| compound | space group | functional | result |
|---|---|---|---|
| NbTe2 | R3m | DFT-LDA | cell volume V (hexagonal axes) 221.8 Å³; number of atoms in the cell 9; volume per atom 24.65 Å³ |
| Bi2 S1 Se2 | Pnma | r2SCAN meta-GGA | cell volume V 577.3 Å³; number of formula units Z 4 |
| C2 Ge1 Si7 | R3m | r2SCAN meta-GGA | cell volume V (hexagonal axes) 491.8 Å³; number of formula units Z 3 |
| B1 Pt1 | C2/m | r2SCAN meta-GGA | cell volume V 93.16 Å³; number of atoms in the cell 8 |
| Ga1 Ge2 Ta5 | I4/mcm | r2SCAN meta-GGA | cell volume V (32 atoms) 527.4 Å³ |
| Cu5 O4 Sc1 | Pc | r2SCAN meta-GGA | cell volume V 920.8 Å³; number of formula units Z 8 |
| SnSe2 | P42/mnm | DFT (PBEsol) | cell volume V 164.7 Å³; number of atoms in the cell 6 |
| MgHf2 | R-3m | PET-MAD-S 1.6 (machine-learned potential) | cell volume V (hexagonal axes, Z = 3) 203.1 Å³ |
| InAlTe2 | R3m | PET-OMAD-S (machine-learned potential) | cell volume V (hexagonal axes, 12 atoms) 327.1 Å³ |
| Be1 Cs4 H6 | Cm | r²SCAN+rVV10 | cell volume V (22 atoms) 534.2 Å³ |
| As3 Tb1 Zn3 | P6_3/mmc | r2SCAN meta-GGA | cell volume V (Z = 2) 298.9 Å³; volume per atom 21.35 Å³ |
| In2 S3 Se1 Zn1 | P2/m | r²SCAN+rVV10 | cell volume V 332.5 Å³; number of formula units Z 2 |